Simulation summary

Ga4Rh4La3 (space group C2/m, #12) by r2SCAN → Drude plasma frequency 2.92 eV, root-mean-square Fermi velocity 3.24 ×10⁵ m/s, λ × ρ0 20.7 ×10⁻¹⁶ Ω m², minimum plasma frequency 2.85 eV, maximum plasma energy ħω_p 2.96 eV, product of resistivity and electron mean free path along the most favourable axis 17.7 ×10⁻¹⁶ Ω m²
Co2La (space group P6/mmm, #191) by r2SCAN → Re(ε) at 633 nm 9.6, imaginary part of the dielectric constant at a wavelength of 633 nm 35
W3MoTe2Se6 (space group P-6m2) by r2SCAN+rVV10 → formation energy relative to the convex hull 45 meV per atom, cohesive energy of the solid 4.86 eV per atom, volumetric mass density 8.73 g/cm3, ΔEf with SOC -0.472 eV per atom
Mg8Au2Ga (space group C2/m) by r2SCAN (remark: metallic, and in good metals electrons carry most of the heat) → K/μ 2.05, longitudinal elastic wave velocity (vl) 4.27 km/s, speed of sound (transverse waves) 2.32 km/s, Debye velocity 2.59 km/s, Debye temperature TD 285 K, minimum lattice thermal conductivity 0.68 W/(m·K)
α-Si3N4 (space group P31c), Li on Si's site, site 6c at 0.08 0.51 0, in the growth that favours it most by r2SCAN with HSE06 band edges → formation energy at the VBM for charge state +3 6.57 eV, formation energy at the VBM for charge state +2 6.66 eV, formation energy at the VBM for charge state 0 7.01 eV, formation energy at the VBM for charge state -1 8.15 eV, formation energy at the VBM for charge state -2 10.49 eV, formation energy at the VBM for charge state -3 13.38 eV
Pb4LaSb3O13 (space group R3m) by r2SCAN + spin-orbit coupling → valence-band spin splitting Δv 32 meV, conduction-electron spin splitting 0.00 meV, spin-splitting strength α in the conduction band 0.08 eV Å
ZnRb2GeTe4 (space group I-42m, #121) by HSE06 → lowest optical phonon frequency at Γ (imaginary shown as negative) 43.29 cm^-1
Bi3CaO4Br3 (space group I4mm, #107) by r2SCAN+rVV10 → electron DOS mass mde 0.42 m_e, Nc at 300 K 6.8e+18 per cm³, energy separation to the next conduction band 0.66 eV, effective mass of a hole (m*h) 5.0 m_e, hole density-of-states effective mass 12 m_e, Nv at 300 K 1.1e+21 per cm³